- ordered LiBr0.5Cl0.5 (P4/mmm): DFT (r2SCAN) incompressibility 31 GPa
- Mo3K2Te4 (Pm-3m): DFT (r2SCAN) atomic volume 32 Å^3/atom
- CoZnAs2O7 (P2_1/c): r2SCAN+U atomic volume 12 Å^3/atom
- Pd6AlGe (P4/mmm): DFT (r2SCAN) (remark: metallic, and in good metals electrons carry most of the heat) bulk/shear modulus ratio 3.49, longitudinal speed of sound 4.87 km s⁻¹, transverse wave speed cT 2.22 km s⁻¹, mean sound velocity vm 2.50 km s⁻¹, θD 304 K, lower limit of lattice thermal conductivity 0.86 W/(m·K)
- PaPdKS3 (Cmcm): DFT (r2SCAN) atomic volume 24 Å^3/atom
- TiSrSi2O7 (Cmcm): DFT-PBEsol lowest zone-center optical phonon frequency (negative if imaginary) 64.26 cm⁻¹, direction-averaged optical dielectric constant 3.307, long-wavelength refractive index n∞ averaged over polarisation directions 1.818
- spinel MgSc2Se4 (Fd-3m), Br on Se's site, in the growth that favours it most: r2SCAN with HSE06 band edges formation energy in the +1 charge state with the Fermi level at the valence band maximum -1.29 eV, formation energy in the 0 charge state with the Fermi level at the valence band maximum 0.71 eV
- CuSrBa (I4mm): DFT (LDA) calculated E_gap 0.0 eV
- Mn3AgAsTe2 (Imm2): r2SCAN+rVV10 (remark: the magnetic order is undecided) maximum on-site magnetic moment 4.34 μB, saturation magnetic polarisation Js 0.00 T, ferromagnetic stabilization energy relative to the lowest competing magnetic order -291 meV per magnetic atom
- Pd2Ca3Sb3 (Cmcm): DFT (r2SCAN) partial DOS of Ca 3d states at EF per eV and Ca atom 0.16, partial DOS of Pd 4d states at EF per eV and Pd atom 0.21, partial DOS of Sb 5s states at EF per eV and Sb atom 0.018, partial DOS of Sb 5p states at EF per eV and Sb atom 0.33
- C16H12BF4FeNO2 (P-1): r2SCAN+rVV10 atomic volume 10 Å^3/atom
- MoInAgO5 (C2/c): DFT (r2SCAN) nearest-neighbour bond length d(Mo–O) 1.77 angstrom, nearest-neighbour bond length d(In–O) 2.01 angstrom, nearest-neighbour bond length d(Ag–O) 2.22 angstrom
- Ir2La3Ca (Ibam): DFT (r2SCAN) ħω_p 2.45 eV, rms electron group velocity at EF 3.34 ×10⁵ m/s, λ × ρ0 29.1 ×10⁻¹⁶ Ω m², ωp,min 2.07 eV, maximum plasma frequency 2.90 eV, ρλ along the most favorable axis 22.5 ×10⁻¹⁶ Ω m²
- Ti3SrO4 (Immm): r2SCAN+U volumetric mass density 4.54 g/cm^3, energy above the convex hull of competing phases 89 meV atom⁻¹
- m-ZrO2, Ag on the Zr site: hybrid DFT (HSE06) E_ZPL (hole capture, initial charge -3) 2.83 eV, E_rel (h⁺ capture at q = -3) 1.10 eV, average phonon energy for hole capture in charge state -3 57 meV, Huang–Rhys factor (lower bound) for hole capture in the -3 charge state 19.2, classical barrier for nonradiative hole capture in charge state -3 0.68 eV, emission peak energy for radiative hole capture in charge state -3 1.73 eV
- orthorhombic Ru2Si3, holes: HSE06 + spin-orbit coupling Seebeck coefficient at 600 K and a carrier concentration of 1e+18 cm⁻³ 432 μV K⁻¹, Seebeck coefficient at 600 K and a carrier concentration of 1e+19 cm⁻³ 239 μV K⁻¹, Seebeck coefficient at 600 K and a carrier concentration of 1e+20 cm⁻³ 86 μV K⁻¹
- K2Se3 (Cmc2_1): HSE06 + spin-orbit coupling intrinsic Seebeck coefficient at 900 K with DOS scattering -861 μV K⁻¹
- Mg5Te4S (I-4m2), (100) surface: the study of adsorption in HSE06+D4 (starting from r2SCAN+rVV10's structures) adsorption energy of hydrogen from HSE06 with the D4 dispersion correction 1.68 eV
- Ga2Sc2YN5 (I4/mmm): DFT-PBEsol (remark: without LO-TO splitting) maximum zone-center phonon frequency (no LO-TO splitting) 687 cm⁻¹
- SrRhSi2 (Cmcm): DFT (r2SCAN) hyperbolic window width 0.00 eV, avg. Im ε_inter for λ from 800 to 2500 nm 25
- Zr2CO (C2/c): DFT (r2SCAN) nearest-neighbour bond length d(Zr–C) 2.24 angstrom, nearest-neighbour bond length d(Zr–O) 2.31 angstrom
- Cr2TlK3O8 (P-3m1): DFT (r2SCAN) number of electrons in occupied 3p states per K atom 6.0, centroid of the occupied K 3p PDOS (E_VBM = 0) -11.97 eV, number of electrons in occupied 6s states per Tl atom 1.8, centroid of the occupied Tl 6s PDOS (E_VBM = 0) -2.63 eV, number of electrons in occupied 6p states per Tl atom 0.5, centroid of the occupied Tl 6p PDOS (E_VBM = 0) -3.34 eV
- ScY6Se8 (Fm-3m): r2SCAN+rVV10 atomic volume 25 Å^3/atom
- alpha-GaPO4, Zn on the Ga site: r2SCAN with HSE06 band edges (remark: further charges may be stable) number of unpaired electrons per defect of charge 0 1, number of unpaired electrons per defect of charge -1 0.00